DFT results

crystal & space group & theory & remark & result \\
\hline
Y4Sc3As3 & P63mc & DFT (PBE) & - & unit cell volume 483.4 Å³; number of atoms in the cell 20 \\
In3B5C & Amm2 & DFT (PBE) & - & cell volume 235.2 Å³; number of atoms in the cell 18; volume per atom 13.07 Å³ \\
LiCa$_{2}$AsO & #123 & r2SCAN meta-GGA & - & cell volume (5 atoms) 89.59 Å³ \\
NaAu$_{3}$Se$_{2}$ & #164 & PBEsol+D3(BJ) & - & unit cell volume (6 atoms) 138.3 Å³; volume per atom 23.05 Å³ \\
BaSrCu2Sb2 & Imm2 & HSE06 hybrid DFT & - & unit-cell volume 671.0 Å³; number of formula units Z 4; volume per atom 27.96 Å³ \\
TiIrGe & #62 & r2SCAN meta-GGA & - & unit cell volume 182.7 Å³; number of formula units Z 4; volume per atom 15.23 Å³ \\
NaLaI$_{4}$ & #10 & r2SCAN+rVV10 & - & cell volume V 251.6 Å³; number of formula units Z 1; volume per atom 41.94 Å³ \\
Al$_{4}$As$_{6}$GaIn & Cm & HSE06 hybrid DFT & - & unit cell volume (Z = 2) 569.0 Å³; volume per atom 23.71 Å³ \\
PdSe$_{6}$Br$_{2}$ & #2 & r2SCAN+rVV10 & - & volume of the unit cell (Z = 1) 240.2 Å³ \\
PbFePO$_{5}$ & #12 & PBE+U & - & unit cell volume (32 atoms) 420.2 Å³ \\
samarium monosulfide & #225 & DFT (PBEsol) & - & unit-cell volume 174.6 Å³; number of formula units Z 4 \\
Au3Li & P4/mmm & HSE06 hybrid DFT & - & unit cell volume (4 atoms) 65.62 Å³; volume per atom 16.41 Å³ \\
K$_{3}$Na$_{2}$TcO$_{6}$ & #12 & r2SCAN meta-GGA & - & unit cell volume (Z = 2) 340.3 Å³ \\
AuCu$_{2}$Al & #123 & SCAN+rVV10 & - & unit cell volume 52.85 Å³; number of atoms in the cell 4; volume per atom 13.21 Å³ \\
Cu$_{3}$PtTe$_{2}$I$_{3}$ & #164 & r2SCAN+rVV10 & - & cell volume V (18 atoms) 483.7 Å³ \\
Ni & Fm-3m & r2SCAN meta-GGA & - & cell volume 42.06 Å³; number of atoms in the cell 4 \\
Ta$_{2}$W$_{5}$ & #166 & DFT (PBEsol) & - & cell volume V (hexagonal axes, 21 atoms) 339.0 Å³; volume per atom 16.14 Å³ \\
LuNi5 & P6/mmm & DFT-LDA & doubtful & cell volume (Z = 1) 73.65 Å³; volume per atom 12.28 Å³ \\
HfSnO$_{4}$ & #65 & r2SCAN+rVV10 & - & cell volume (Z = 2) 147.2 Å³ \\
InAs & Pa-3 & WC & - & conventional cell volume 418.0 Å³; number of formula units Z 8; volume per atom 26.13 Å³ \\
Sr2SnZrO6 & P4/mmm & SevenNet-l3i5 (machine-learned potential) & - & conventional cell volume 143.6 Å³; number of atoms in the cell 10; volume per atom 14.36 Å³ \\
Cs$_{2}$ScInBr$_{6}$ & #148 & optPBE-vdW & - & volume of the unit cell (hexagonal axes, 30 atoms) 1163 Å³; volume per atom 38.77 Å³ \\
NiCoMnO4 & Imma & r2SCAN+U & - & volume of the conventional unit cell (28 atoms) 285.9 Å³; volume per atom 10.21 Å³ \\
Sr$_{2}$HfS$_{4}$ & #55 & r2SCAN meta-GGA & - & unit cell volume (Z = 2) 349.8 Å³ \\